Computed values

tau-MnAl (P4/mmm), Mn 2p3/2 core level
functional: hybrid DFT (HSE06)
Fermi-referenced EB: 637.30 eV

C3H6KNO5 (P21/c, monoclinic)
functional: r2SCAN+rVV10
shortest O–H bond length: 0.98 angstrom
shortest N–H bond length: 1.02 angstrom
shortest C–H bond length: 1.09 angstrom
shortest C–O bond length: 1.24 angstrom
shortest K–O bond length: 2.69 angstrom

Sr2Zn2Bi3 (Cmcm, orthorhombic)
functional: r2SCAN+rVV10
zz component of the Zn electric-field-gradient tensor in its principal axis system: -3.79 ×10²¹ V/m²
electric field gradient asymmetry η at the zinc nucleus: 1
magnitude of CQ(Zn): 11.2 MHz
position of the highest-frequency peak in the zinc NQR spectrum: 2.96 MHz

kröhnkite-type Na2Cd(SeO4)2·2H2O
functional: DFT (r2SCAN)
single-axis rms displacement u_rms (Na, 298 K): 0.166 angstrom
single-axis rms displacement u_rms (Cd, 298 K): 0.117 angstrom
single-axis rms displacement u_rms (H, 298 K): 0.176 angstrom
single-axis rms displacement u_rms (Se, 298 K): 0.103 angstrom
single-axis rms displacement u_rms (O, 298 K): 0.136 angstrom

Sc4Pd3Zn2 (C2/m, monoclinic)
functional: DFT (r2SCAN)
width of the photon-energy range with hyperbolic dispersion: 0.00 eV
mean imaginary part of the interband dielectric function from 800 to 2500 nm: 31

Hg3OCl4 (P213), at 300 K
functional: DFT (r2SCAN)
50% thermal conductivity accumulation frequency at 100 nm grain size: 16 cm-1
90% thermal conductivity accumulation frequency at 100 nm grain size: 34 cm-1

NaMgMnBr5 (C2/c, monoclinic)
functional: r2SCAN+U+rVV10
per-atom electron population of the occupied Mn(3d) states: 5.2
centre of gravity of the occupied Mn 3d states with respect to the top of the valence band: -2.87 eV
per-atom electron population of the occupied Br(4p) states: 5.7
centre of gravity of the occupied Br 4p states with respect to the top of the valence band: -1.62 eV

non-crystalline Hf33.33O66.67, C_{Hf}
functional: hybrid DFT (HSE06)
remark: this method failed its lab check; a learned potential made the glass; the carrier often lies away from the defect
standard deviation of the (+1/0) trap level above EV among sites: 0.15 eV

HfTi2Al2 (P4/mbm, tetragonal)
functional: DFT (r2SCAN)
magnitude of CQ(Ti): 25.5 MHz
position of the highest-frequency peak in the titanium NQR spectrum: 5.42 MHz
zz component of the Al electric-field-gradient tensor in its principal axis system: 2.27 ×10²¹ V/m²
electric field gradient asymmetry η at the aluminum nucleus: 0.04
magnitude of CQ(Al): 8.03 MHz
position of the highest-frequency peak in the aluminum NQR spectrum: 2.41 MHz

GaCrO3 (R3c, rhombohedral), temperature: 300
functional: Boltzmann equation in the hybrid HSE06
mean relative phonon linewidth at 300 K (BTE, HSE06): 1.22 %
coherence (tunnelling) conductivity normalised to total κL at 300 K (HSE06 + BTE): 1.84 %

C12H19BiN2O4S (Pc)
functional: r2SCAN+rVV10
magnitude of CQ(S): 5.58 MHz
position of the highest-frequency peak in the sulfur NQR spectrum: 3.06 MHz

hexagonal LiBH4 (P63mc, hexagonal)
functional: DFT (r2SCAN)
E_hull: 35 meV atom⁻¹
crystal binding energy relative to isolated atoms: 3.19 eV/atom
mass density: 0.66 g cm⁻³
experiment: LiBH4 (phase not stated): density 0.66 g/cm³ (298 K, orthorhombic)